Computed values

Q: What does r²SCAN give for Sc12Co6Ru in Im-3?
A: The volume of the unit cell (38 atoms) is 698.8 Å³.